DFT results

At the r2SCAN+rVV10 level, Rb4Ce3MnS8 (space group R-3m) shows an E_hull of 34 meV per atom, an E_coh of 4.64 eV/atom, a N(EF) of 0.93 per eV per atom, an unenhanced Sommerfeld coefficient γ of 35.0 mJ/(mol K²) and a crystal density of 4.01 g cm⁻³.

According to r²SCAN, the Mn-Rh-Zn compound MnRh3Zn2 (space group Cmmm) has an E_hull of 0.0 meV per atom, an E_coh of 4.20 eV/atom, a N(EF) of 0.49 per eV per atom, an unenhanced Sommerfeld coefficient γ of 6.96 mJ/(mol K²) and a crystal density of 10.18 g cm⁻³.

At the r²SCAN level, the Pu-Co compound Pu3Co (space group Cmcm) shows an E_hull of 0.0 meV per atom, an E_coh of 3.64 eV/atom, a N(EF) of 1.79 per eV per atom, an unenhanced Sommerfeld coefficient γ of 16.92 mJ/(mol K²), a crystal density of 13.97 g cm⁻³ and a formation energy E_f calculated with spin–orbit coupling (SOC) of -0.038 eV/atom. Experimentally, it has a density of 14.76 g/cm³ (orthorhombic, X-ray density).

At the r2SCAN+rVV10 level, Na8I3Br4 (space group C2/m) shows an E_hull of 75 meV per atom, an E_coh of 2.76 eV/atom, a N(EF) of 0.07 per eV per atom, an unenhanced Sommerfeld coefficient γ of 2.4 mJ/(mol K²), a crystal density of 3.20 g cm⁻³ and a formation energy E_f calculated with spin–orbit coupling (SOC) of -1.466 eV/atom.

At the r²SCAN level, AsB2GeTa4 (space group P-6m2) shows an E_hull of 41 meV per atom, an E_coh of 7.02 eV/atom, a N(EF) of 0.43 per eV per atom, an unenhanced Sommerfeld coefficient γ of 8.16 mJ/(mol K²), a crystal density of 12.62 g cm⁻³ and a formation energy E_f calculated with spin–orbit coupling (SOC) of -0.652 eV/atom.

At the r²SCAN level, the Zr-Au-Ga compound Zr4AuGa (space group P4/mcc) shows an E_hull of 41 meV per atom, an E_coh of 5.29 eV/atom, a N(EF) of 1.12 per eV per atom, an unenhanced Sommerfeld coefficient γ of 15.78 mJ/(mol K²), a crystal density of 8.41 g cm⁻³ and a formation energy E_f calculated with spin–orbit coupling (SOC) of -0.479 eV/atom.

According to r²SCAN, Y3ScIr8 (space group R3m) has an E_hull of 14 meV per atom, an E_coh of 6.97 eV/atom, a N(EF) of 0.54 per eV per atom, an unenhanced Sommerfeld coefficient γ of 15.2 mJ/(mol K²), a crystal density of 14.58 g cm⁻³ and a formation energy E_f calculated with spin–orbit coupling (SOC) of -0.862 eV/atom.

At the r2SCAN+rVV10 level, barium lanthanum telluride (BaLa2Te3) (space group P-3m1) shows an E_hull of 15 meV per atom, an E_coh of 4.95 eV/atom, a N(EF) of 0.47 per eV per atom, an unenhanced Sommerfeld coefficient γ of 6.60 mJ/(mol K²), a crystal density of 6.07 g cm⁻³ and a formation energy E_f calculated with spin–orbit coupling (SOC) of -1.912 eV/atom.